DFT results

BiTiNbO₆ (No. 33) | r²SCAN | conventional cell volume (Z = 4): 443.9 Å³
RuPtPdCu (No. 216) | MACE-MPA-0 (machine-learned potential) | unit cell volume (Z = 4): 235.0 Å³
In₂Cu₂Hf₂Se₅S (No. 6) | GGA-PBEsol | unit cell volume: 273.3 Å³ | number of formula units Z: 1
α-germanium monoselenide | r2SCAN+rVV10 | conventional cell volume: 189.2 Å³ | number of atoms in the cell: 8
In4N3Sb (Pmm2) | SevenNet-0 (machine-learned potential) | cell volume: 158.6 Å³ | number of formula units Z: 1 | volume per atom: 19.83 Å³
PdCuSn4 (P4/mmm) | r²SCAN | unit cell volume (Z = 1): 134.3 Å³ | volume per atom: 22.39 Å³
CdNiF6 (R-3) | r2SCAN+U | volume of the conventional unit cell (hexagonal axes, Z = 3): 261.6 Å³ | volume per atom: 10.90 Å³
CaNbOF₅ (No. 107) | r²SCAN | conventional cell volume: 297.0 Å³ | number of formula units Z: 2
Na₂TaSbO₆ (No. 14) | r²SCAN | cell volume: 230.4 Å³ | number of atoms in the cell: 20 | volume per atom: 11.52 Å³
CaNaSCl (No. 160) | LDA | volume of the unit cell (hexagonal axes): 271.6 Å³ | number of atoms in the cell: 12
KAg (No. 166) | rev-vdW-DF2 | volume of the unit cell (hexagonal axes): 481.0 Å³ | number of atoms in the cell: 12
LiSc₂Ga₂ (No. 127) | GGA-PBE | volume of the unit cell (Z = 2): 194.7 Å³
IrCuSn₄ (No. 123) | r²SCAN | unit-cell volume: 130.0 Å³ | number of atoms in the cell: 6 | volume per atom: 21.66 Å³
Ti₃Fe (No. 71) | optB88-vdW | volume of the unit cell (Z = 2): 117.7 Å³
Cs₃LaThSnS₆ (No. 182) | r2SCAN+rVV10 | unit-cell volume (Z = 2): 754.3 Å³
Ba2CrOsO6 (P63mc) | r²SCAN | unit cell volume: 269.0 Å³ | number of atoms in the cell: 20
La4PO4Cl (C2/m) | SevenNet-0 (machine-learned potential) | cell volume V: 411.2 Å³ | number of formula units Z: 2
InGeGaTe3 (I4mm) | GGA-PBEsol | cell volume: 322.1 Å³ | number of atoms in the cell: 12
Sr₃USc₂P₆ (No. 12) | r²SCAN | conventional cell volume: 574.1 Å³ | number of atoms in the cell: 24
Ba₆As₂PS (No. 14) | r2SCAN+rVV10 | volume of the conventional unit cell: 768.6 Å³ | number of formula units Z: 2
HgTe (P3221) | r2SCAN+D4 | conventional cell volume: 188.9 Å³ | number of formula units Z: 3
ErPdSi (Pmmn) | r²SCAN | unit-cell volume: 437.0 Å³ | number of atoms in the cell: 24 | volume per atom: 18.21 Å³
PbZn4Se5 (I-4m2) | r²SCAN | volume of the unit cell: 509.4 Å³ | number of atoms in the cell: 20
Bi2HgTe4 (P-3m1) | r2SCAN+rVV10 | unit cell volume: 477.4 Å³ | number of atoms in the cell: 14 | volume per atom: 34.10 Å³